- CoPd2Ni3GeSi5 [Pmm2]: DFT (r2SCAN) theoretical band-gap energy 0.00 eV
- LiLa4Mn3O12 [P-1, #2]: hybrid DFT (HSE06) theoretical band-gap energy 0.00 eV